Computed values

compound	symmetry	system	theory	remark	result
Cr1 Rh4 Ti5	P4/mmm, no. 123	-	DFT-r2SCAN	-	average Ti Bader charge 1.34 e; average Cr Bader charge -0.84 e; average Rh Bader charge -1.47 e
Fe3 Ir1 Pt2 Rh2	Fmmm, no. 69	-	MACE-MPA-0 (machine-learned potential)	without LO-TO splitting	ω_max(Γ) 225 cm⁻¹
C4 Si2 Ti1 W1	P3m1, no. 156	-	HISS	-	density of electronic states g(E) within roughly 0.2 eV on either side of the Fermi level 0.275 states/eV per atom
Ba4 P1 Pt1	P2/m, no. 10	+0.5% biaxial strain in the (010) plane	DFT-r2SCAN	-	density of electronic states g(E) within roughly 0.2 eV on either side of the Fermi level 0.626 states/eV per atom
ordered Mg0.5Cd0.25Zn0.25Se	P-42m, no. 111	-	PBEsol+U	-	C13 45.05 GPa; C33 65.20 GPa; C44 24.14 GPa; ν_H 0.350; longitudinal wave speed c_L in a polycrystal 4.144 km/s; shear sound speed (polycrystalline) 1.989 km/s
P63/mmc Hf(0001) on Pa-3 MgSe2(100)	-	-	r2SCAN+rVV10 with HSE06 band edges	this method failed a lab check: a barrier's change between two metals on one substrate	electron injection barrier 0.624 eV; hole injection barrier 2.04 eV
Fe1 Hf1 Rh4 Zn2	P4/mmm, no. 123	-	DFT-r2SCAN	-	ε″ (interband, 0.5 eV) 22; ε″ (interband, 0.75 eV) 37; ε″ (interband, 1 eV) 33; ε″ (interband, 1.25 eV) 33; ε″ (interband, 1.5 eV) 29; ε″ (interband, 2 eV) 25
C1 F4	C2/c, no. 15	-	r2SCAN+rVV10	-	total magnetic moment per atom 0.00 Bohr magnetons per atom
Al3 Hf2 Mg1	P63/mmc, no. 194	-	DFT-r2SCAN	-	calculated energy gap 0.00 eV
Cd2 Mg1 O8 P2	P-1, no. 2	-	DFT-r2SCAN	-	occupation n_4d per Cd atom 10; Cd 4d-band center vs. VBM (occupied states) -6.01 eV; occupation n_3p per P atom 1.0; P 3p-band center vs. VBM (occupied states) -4.82 eV; occupation n_2p per O atom 5.2; O 2p-band center vs. VBM (occupied states) -2.65 eV
Ni2PdO4	Cmmm	-	r2SCAN+U	-	formation energy per atom -0.95 eV per atom
PbSn3Te4	Cmmm	-	r2SCAN + SOC	The undoped crystal's own electrons and holes change the coefficient by 10 μV/K or more up to 10¹⁸ per cm³ at 300 K, up to 10¹⁹ at 600 K and up to 10²⁰ at 900 K, and the second set's often at heavier doping and lower temperature too. Those values hang on the gap, and on giving electrons and holes the same relaxation time. r2SCAN usually makes a gap too narrow. HSE06 gives these bands a gap of 0.05 eV	undoped c-axis Seebeck coefficient at 300 K 37 μV K⁻¹; undoped c-axis Seebeck coefficient at 600 K 51 μV K⁻¹; undoped c-axis Seebeck coefficient at 900 K 68 μV K⁻¹
Br4 Gd3 O4 U1	Amm2, no. 38	-	r2SCAN+rVV10 shifted to the HSE06 gap	-	calculated blueshift of the absorption onset from the bandgap 0.18 eV; absorption threshold for vertical transitions at α = 10 μm⁻¹ 2.46 eV; direct absorption coefficient at 589 nm 0.00 per μm; ideal solar cell efficiency η (thickness L = 0.5 μm, direct absorption) 13.2 %
Cu1 Ir1 Zn4	Cmcm, no. 63	-	DFT-r2SCAN	-	DOS(E_F) (with SOC) 0.22 per eV per atom; E_coh (SOC) 2.87 eV per atom
La2CoScO6	Fm-3m	-	r2SCAN+U	-	volume 11.9 A^3/atom
C18 Cu1 K4 N18 O18 Rb13(100) slab	C2, no. 5	-	DFT-r2SCAN	-	surface energy 0.47 J m⁻²